| compound | space group | case | theory | peak figure of merit with holes at 600 K for the lattice scaled from 300 K |
|---|---|---|---|---|
| Ga3 In4 N7 | #144 | temperature: 600, bands: hse06, carriers: holes, doping: 19 | derived from AMSET without the carriers' screening of phonons (r2SCAN's bands fitted to HSE06's, with spin-orbit coupling), and from the phonons' Boltzmann equation (r2SCAN) | 0.060 |
| Ga2GeSe | I-42d | - | derived from AMSET without the carriers' screening of phonons (r2SCAN's bands fitted to HSE06's, with spin-orbit coupling), and from the phonons' Boltzmann equation (r2SCAN) | 0.405 |